Compound & Space group & Functional & Remark & Pugh ratio (K/G) & Longitudinal wave speed c$_{L}$ [km s⁻¹] & Transverse sound velocity [km s⁻¹] & Debye-averaged speed of sound [km s⁻¹] & Debye temp. [K] & Theoretical minimum κ$_{L}$ [W/(m K)] \\
\hline
Ni$_{3}$MnSe$_{6}$ & R3, No. 146 & r²SCAN & metallic, and in good metals electrons carry most of the heat & 2.39 & 4.47 & 2.31 & 2.59 & 293 & 0.73 \\
SrCaMnTiO$_{6}$ & P2$_{1}$, No. 4 & r2SCAN+U & - & 1.84 & 8.21 & 4.61 & 5.13 & 684 & 1.9 \\
Y$_{5}$Pd$_{4}$Zn & P4/mmm, No. 123 & r²SCAN & metallic, and in good metals electrons carry most of the heat & 2.74 & 4.28 & 2.12 & 2.38 & 255 & 0.61 \\
La$_{2}$Rh$_{4}$Ga$_{3}$Sn & P$\bar{4}$m2, No. 115 & r²SCAN & metallic, and in good metals electrons carry most of the heat & 4.26 & 4.34 & 1.83 & 2.07 & 229 & 0.61 \\
La$_{3}$CBi & Pm$\bar{3}$m, No. 221 & r2SCAN+rVV10 & metallic, and in good metals electrons carry most of the heat & 1.62 & 4.02 & 2.34 & 2.60 & 254 & 0.52 \\
Ta$_{2}$V$_{3}$C$_{4}$ & C2/m, No. 12 & r²SCAN & metallic, and in good metals electrons carry most of the heat & 1.60 & 7.06 & 4.13 & 4.58 & 619 & 1.8 \\
MgFeRh4Ga2 & P4/mmm & r²SCAN & metallic, and in good metals electrons carry most of the heat & 1.93 & 5.85 & 3.24 & 3.61 & 450 & 1.2 \\
CuGaTeS & I2$_{1}$2$_{1}$2$_{1}$, No. 24 & r²SCAN & - & 2.12 & 4.50 & 2.42 & 2.70 & 284 & 0.65 \\
Ba$_{3}$Rh$_{4}$Cu$_{2}$ & C2/m, No. 12 & r²SCAN & metallic, and in good metals electrons carry most of the heat & 2.93 & 3.63 & 1.76 & 1.97 & 206 & 0.49 \\
alpha-Hf$_{2}$O(PO$_{4}$)$_{2}$ & C2/m, No. 12 & r²SCAN & - & 1.67 & 5.49 & 3.17 & 3.51 & 444 & 1.2 \\
CsAuO & I4/mmm, No. 139 & r2SCAN+rVV10 & - & 2.64 & 2.47 & 1.24 & 1.39 & 139 & 0.31 \\
Ni$_{2}$Mn$_{3}$Fe(PO$_{4}$)$_{6}$ & P1, No. 1 & r2SCAN+U & - & 3.60 & 7.55 & 3.40 & 3.84 & 504 & 1.6 \\